First-principles data

When rhombohedral Sc2Zn2O5 [R3m, No. 160] is calculated with r²SCAN+U, scaled to measurement, the r²SCAN+U emission energy E_em of Mn²⁺ is 2.03 eV.

When alpha-magnesium sulphate is calculated with r²SCAN+U, scaled to measurement, the r²SCAN+U emission energy E_em of Mn²⁺ is 1.96 eV.

We ran r²SCAN+U, scaled to measurement on tetragonal CdMg2Se3 [I-4m2, No. 119] and found that its r²SCAN+U emission energy E_em of Mn²⁺ is 2.29 eV.

When CaZr(BO3)2 [R-3] is calculated with r²SCAN+U, scaled to measurement, the r²SCAN+U emission energy E_em of Mn²⁺ is 2.24 eV.